Simulation summary

r²SCAN predicts that BeIr3Gd2Si4 (P-4m2) has a volume of the unit cell of 162.2 Å³ and a number of atoms in the cell of 10.
r²SCAN gives NdRb2P5O15 (Cc) a volume of the unit cell (Z = 4) of 1337 Å³ and a volume per atom of 14.53 Å³.
r²SCAN gives Zn4HgO5 (C2/m) a volume of the unit cell (20 atoms) of 219.3 Å³.
MACE-MPA-0 (machine-learned potential) predicts that IrPt (R-3m) has a volume of the unit cell (hexagonal axes, Z = 3) of 89.51 Å³.
HISS predicts that Ni2PtCoSi4 (I4mm) has a volume of the unit cell (Z = 2) of 187.0 Å³.
r2SCAN+U predicts that V4O7F5 (P1) has a volume of the unit cell of 195.8 Å³, a number of atoms in the cell of 16 and a volume per atom of 12.24 Å³.
PBEsol gives RuSc4 (I4/m) a volume of the unit cell of 207.6 Å³ and a number of atoms in the cell of 10.
r2SCAN+U predicts that Ni7CdAg23BaF48 (P-1) has a volume of the unit cell (Z = 1) of 1102 Å³ and a volume per atom of 13.78 Å³.
vdW-DF gives IrCuO4 (Cmmm) (remark: doubtful) a volume of the unit cell of 135.5 Å³ and a number of formula units Z of 2.
PET-OMAD-S (machine-learned potential) predicts that CaSeO4 (I41/amd) has a volume of the unit cell (Z = 4) of 328.2 Å³.
revTPSS gives Cu3CdO4 (Pm) a volume of the unit cell of 96.55 Å³ and a number of atoms in the cell of 8.
PBEsol predicts that AlSc3N4 (Cmmm) has a volume of the unit cell of 168.7 Å³ and a number of formula units Z of 2.